First-principles data

With r2SCAN, we obtain for AgYZn17 [R3m] a resistivity times mean free path along worst axis of 24.2 ×10⁻¹⁶ Ω m².
With GFN1-xTB (tight binding), we obtain for CuNb8 [I4/mmm] a lowest optical phonon at the zone centre (negative if imaginary) of 54.35 cm⁻¹.